BaO₃ in Aea2 | r2SCAN | modulus of rigidity: 18.1 GPa | modulus of elasticity in tension: 48.7 GPa | Poisson coefficient: 0.35 | calculated density: 4.59 g/cc | bulk modulus −V(∂P/∂V): 49.3 GPa | A^U: 0.87
NbAu₂ in P6/mmm, (101̄0)-oriented surface, Au termination above Nb | r2SCAN | workfunction: 5.32 eV
V₄Cr in R3̄m | r2SCAN | average volume per atom: 12.8 Å³ per atom
AgCuSnSe4 in Imma | r2SCAN | mean net atomic charge of Ag from Bader analysis: 0.34 e | mean net atomic charge of Cu from Bader analysis: 0.61 e | mean net atomic charge of Sn from Bader analysis: 1.35 e | mean net atomic charge of Se from Bader analysis: -0.57 e
Ti₈V₄Pd₃Au in Cm | HSE12s (remark: doubtful: it includes the strain energy of another functional's geometry) | ΔE_mix vs. Ama2 Ti₂VAu and Ama2 Ti₂VPd: -2.188 meV/atom
beta-GaS in P63/mmc, Br on S's site, in the growth that favours it most | r2SCAN+rVV10 with HSE06 band edges | ΔEf(q = +1) with the Fermi energy at the VBM: -0.15 eV | ΔEf(q = 0) with the Fermi energy at the VBM: 1.53 eV | ΔEf(q = -1) with the Fermi energy at the VBM: 3.46 eV
Sc₄Ag₄AlGa₃ in Imm2 | r2SCAN | heat of formation: -0.46 eV per atom
RbLaSiS₄ in Pnma | r2SCAN+rVV10 | bulk/shear modulus ratio: 2.87 | speed of sound (longitudinal): 3.38 km s⁻¹ | shear wave velocity: 1.65 km s⁻¹ | average acoustic velocity: 1.85 km s⁻¹ | characteristic Debye temperature Θ: 185 K | minimum lattice thermal conductivity: 0.42 W m⁻¹ K⁻¹
Y₂MnRu₃ in P6₃/mmc | r2SCAN | hyperbolic bandwidth: 0.00 eV | mean ε2 over 800–2500 nm (interband only, no Drude term): 55
Ba₂ZnN₂ in I4/mmm, native N interstitial | r2SCAN with HSE06 band edges | (+/0) charge transition level above the VBM: 0.48 eV | (+/0) charge transition level below the CBM: 0.80 eV | (0/-) charge transition level above the VBM: 0.78 eV | (0/-) charge transition level below the CBM: 0.50 eV
PbZrF₆ in Cmme, mobile electrons | HSE06 with spin–orbit coupling | thermopower S with 1e+18 carriers/cm³ at 900 K: -790 uV/K | thermopower S with 1e+19 carriers/cm³ at 900 K: -592 uV/K | thermopower S with 1e+20 carriers/cm³ at 900 K: -393 uV/K | thermopower S with 1e+21 carriers/cm³ at 900 K: -191 uV/K
a-Te-As-Ge (36 at.% As and 12 at.% Ge, balance Te) | HSE06 (remark: a learned potential made the glass) | calculated electronic gap not counting tail states: 1.367 eV